Computed values

Compound; Symmetry; Method; Result
NaTlNiCl₆; P3̄1c, no. 163; r²SCAN+U+rVV10; "m_e* (∥ ab) 1.2 m0; electron effective mass along [001] 2.1 m0"
Hf₂TiPt₄Sb₄; I4̄2m, no. 121; r²SCAN; "m_e* (∥ ab) 0.32 m0; electron effective mass along [001] 0.91 m0"
Cs2CuBr2Cl2; Cmce; r²SCAN+rVV10; "electron effective mass along [001] 4.0 m0; electron effective mass along b 6.2 m0; electron effective mass along [100] 7.2 m0"
Tl2HgAuCl6; C2/m; r²SCAN+rVV10; "electron effective mass along b 2.5 m0; effective electron mass at 3° to the c direction 6.8 m0"